Calculations on CrTiSbO6 (space group P42nm) with r2SCAN+DMFT at 600 K with no U on the anions yield a threshold energy hν for an absorption coefficient of 5 per μm (insulator, DMFT) of 2.4 eV, a solar-weighted absorptance of the 200-nm-thick insulator film from dynamical mean-field theory of 27 %, a DMFT absorption coefficient at 633 nm of 1.3 per μm, a DMFT reflectance at 633 nm of 19 % and a paramagnetic band gap in the DMFT optical calculation of 1.4 eV.